Simulation summary

- tetragonal spinel LiZnNbO4 in P4322: r2SCAN vibrational free energy (50 K) 67 meV/atom, vibrational free energy (100 K) 66 meV/atom, vibrational free energy (200 K) 58 meV/atom, vibrational free energy (298 K) 42 meV/atom, vibrational free energy (600 K) -42 meV/atom, vibrational free energy (1000 K) -209 meV/atom
- Pd3B in Pnma: r2SCAN vibrational free energy (50 K) 38 meV/atom, vibrational free energy (100 K) 35 meV/atom, vibrational free energy (200 K) 18 meV/atom, vibrational free energy (298 K) -9 meV/atom, vibrational free energy (600 K) -133 meV/atom, vibrational free energy (1000 K) -357 meV/atom